Au(111) on NbN(110) (rock salt structure) was studied in r2SCAN+rVV10, where its vertical distance across the interface equals 2.21 Å.
Within r2SCAN+rVV10, the interface between Ir (111) and Al2O3 (0001) (corundum type) is found to have a vertical distance across the interface of 2.35 Å.